DFT results

crystal & symmetry & case & functional & change of net moment [μB] \\
\hline
Sr2ScWO6 & R-3 & neutral O vacancy, O-rich & r²SCAN+U & 0.0 \\
barium nickel fluoride & Cmc2_1, orthorhombic & neutral Ba monovacancy, Ba-rich & r²SCAN+U & 0.0 \\
Mo3Al2C & P4132 & neutral Al vacancy, Al-rich & r2SCAN & 0.0 \\
Ga2GeO5 & Pnnm & neutral Ge vacancy, Ge-rich & r2SCAN & 0.0 \\